Computed values

Compound  Space group  Method  Result
Zr3CoNiCuAl3  P-6  r2SCAN  mean Bader charge (Zr) 1.45 e; mean Bader charge (Co) -2.07 e; mean Bader charge (Ni) -3.04 e; mean Bader charge (Cu) -1.82 e; mean Bader charge (Al) 0.86 e
C7H8BNO2  P212121  r²SCAN+rVV10  mean Bader charge (C) 0.20 e; mean Bader charge (H) 0.07 e; mean Bader charge (B) 2.29 e; mean Bader charge (O) -1.34 e; mean Bader charge (N) -1.50 e
NaSeO2  P2/c, #13  r²SCAN+rVV10  mean Bader charge (Na) 0.89 e; mean Bader charge (Se) 1.44 e; mean Bader charge (O) -1.16 e
BiIn2AlSe6 (bismuth indium aluminum selenide)  C2/c, #15  r²SCAN+rVV10  mean Bader charge (Bi) 1.18 e; mean Bader charge (In) 1.17 e; mean Bader charge (Al) 2.20 e; mean Bader charge (Se) -0.95 e
In3P2O8  I-43d, #220  r2SCAN  mean Bader charge (In) 1.47 e; mean Bader charge (P) 3.87 e; mean Bader charge (O) -1.52 e
NiMoO4·H2O  C2/c, #15  r²SCAN+U  mean Bader charge (Ni) 1.42 e; mean Bader charge (Mo) 2.77 e; mean Bader charge (O) -1.10 e; mean Bader charge (H) 0.64 e
Pu2Ni17  P63/mmc  r2SCAN  mean Bader charge (Pu) 1.40 e; mean Bader charge (Ni) -0.16 e
WRh8 intermetallic  I4/mmm, #139  r2SCAN  mean Bader charge (W) 1.22 e; mean Bader charge (Rh) -0.15 e
strontium selenate (SrSeO4)  Cmce, #64  r2SCAN  mean Bader charge (Sr) 1.71 e; mean Bader charge (Se) 2.99 e; mean Bader charge (O) -1.18 e
BaCuSnAs2 (barium copper tin arsenide)  C2/m, #12  r²SCAN+rVV10  mean Bader charge (Ba) 1.32 e; mean Bader charge (Cu) 0.15 e; mean Bader charge (Sn) 0.33 e; mean Bader charge (As) -0.90 e
C30H30Dy2N2O16  P-1, #2  r²SCAN+rVV10  mean Bader charge (N) -1.31 e; mean Bader charge (H) 0.15 e; mean Bader charge (Dy) 2.30 e; mean Bader charge (C) 0.46 e; mean Bader charge (O) -1.27 e
LaMgCuSi2 (lanthanum magnesium copper silicide)  I-4m2, #119  r2SCAN  mean Bader charge (La) 1.46 e; mean Bader charge (Mg) 1.56 e; mean Bader charge (Cu) -0.38 e; mean Bader charge (Si) -1.32 e
HfTi5Ga6 intermetallic  Immm, #71  r2SCAN  mean Bader charge (Hf) 0.91 e; mean Bader charge (Ti) 0.95 e; mean Bader charge (Ga) -0.95 e
Hf3Ni2Zn intermetallic  P4/mmm, #123  r2SCAN  mean Bader charge (Hf) 1.32 e; mean Bader charge (Ni) -1.42 e; mean Bader charge (Zn) -1.10 e
Ca3Mg2In  Cmmm  r2SCAN  mean Bader charge (Ca) 1.24 e; mean Bader charge (Mg) -0.91 e; mean Bader charge (In) -1.91 e
BiLa7Sb2N2  I4/mmm, #139  r²SCAN+rVV10  mean Bader charge (La) 1.30 e; mean Bader charge (Bi) -1.77 e; mean Bader charge (Sb) -1.84 e; mean Bader charge (N) -1.81 e